At the HSE06 + SOC level, positive charge carriers (holes) in lanthanum palladium sulfide La2PdS3 (space group C2/c, no. 15) shows a peak relaxation-time-normalized power factor at 300 K of 13 ×10¹⁰ W/(m K² s), a peak relaxation-time-normalized power factor at 600 K of 24 ×10¹⁰ W/(m K² s) and a peak relaxation-time-normalized power factor at 900 K of 30 ×10¹⁰ W/(m K² s).

According to r2SCAN + SOC, positive charge carriers (holes) in yttrium platinum boride YPt2B (space group P6222, no. 180) (remark: The undoped crystal's own electrons and holes change the coefficient by 10 μV/K or more up to 10²¹ per cm³ at 300 K, up to 10²¹ at 600 K and up to 10²¹ at 900 K, and the second set's often at heavier doping and lower temperature too. Those values, of which some even have their sign reversed, hang on the overlap, and on giving electrons and holes the same relaxation time. r2SCAN can close a real gap. HSE06 gives these bands no gap) has a peak relaxation-time-normalized power factor at 300 K of 0.63 ×10¹⁰ W/(m K² s), a peak relaxation-time-normalized power factor at 600 K of 1.1 ×10¹⁰ W/(m K² s) and a peak relaxation-time-normalized power factor at 900 K of 0.26 ×10¹⁰ W/(m K² s).

According to r2SCAN+rVV10, Cu2Se3 (space group C2) has a net spin moment of 0.00 μB/atom.

According to r2SCAN+D3(BJ), TaMo3Se6Te2 (space group Cm) (-1% uniaxial strain along [100]) has a volume of 21.9 Å³/atom.

According to r2SCAN+rVV10, C26H10N4S4 (space group P-1, no. 2) has a per-atom electron population of the occupied S(3p) states of 3.8 and an occupied S 3p band centre relative to the VBM of -3.85 eV.

At the r2SCAN+rVV10 level, MgB3O3(OH)5·5H2O (space group P-1) shows an electron effective mass at 13° from the normal to the bc plane of 0.54 m_0, an effective mass of electrons at an angle of 10° to [011] of 0.55 m_0 and an effective mass of electrons at an angle of 14° to [01−1] of 0.56 m_0.

According to r2SCAN, the europium americium vanadium oxide EuAmV2O8 (space group I-4m2, no. 119) has a mean net atomic charge of Eu from Bader analysis of 2.11 e, a mean net atomic charge of Am from Bader analysis of 2.32 e, a mean net atomic charge of V from Bader analysis of 2.26 e and a mean net atomic charge of O from Bader analysis of -1.12 e.

According to r2SCAN with HSE06 band edges, substitutional arsenic on the sulfur site in potassium gold sulfide KAuS5 (space group Ibam, no. 72) (16k site at (0.21, 0.18, 0.11)) has a number of unpaired electrons (q = +1) of 0.00, a number of unpaired electrons (q = 0) of 1 and a number of unpaired electrons (q = -1) of 0.00.

At the r2SCAN level, InK4Br4Cl (space group I4/m, no. 87) shows a r²SCAN energy gap without spin-orbit interaction of 3.40 eV.

At the r2SCAN+U level, the manganese niobium oxide MnNbO4 (space group C2/m, no. 12) shows a Mn-site V_zz of -4.61 ×10²¹ V/m², an EFG asymmetry parameter η at the Mn site of 0.13, a Mn quadrupolar coupling magnitude of 36.8 MHz, a highest ν_NQR(Mn) of 11.0 MHz, a Nb-site V_zz of -2.18 ×10²¹ V/m² and an EFG asymmetry parameter η at the Nb site of 0.03.

At the r2SCAN + SOC level, ZnBeGe2As4 (space group I-4, no. 82) (remark: The undoped crystal's own electrons and holes change the coefficient by 10 μV/K or more up to 10¹⁸ per cm³ at 900 K, and the second set's often at heavier doping and lower temperature too. Those values hang on the gap, and on giving electrons and holes the same relaxation time. r2SCAN usually makes a gap too narrow. HSE06 gives these bands a gap of 1.20 eV) shows an undoped thermopower S at 600 K with relaxation time inversely proportional to the DOS of -317 uV/K and an undoped thermopower S at 900 K with relaxation time inversely proportional to the DOS of -163 uV/K.

At the r2SCAN+rVV10 level, the zinc beryllium chloride Zn2BeCl6 (space group C2/c, no. 15) shows an effective hole mass along a direction 3° from the a axis of 3.4 m_0, a m_h* along b of 4.0 m_0 and a hole effective mass at 3° from the normal to the ab plane of 7.1 m_0.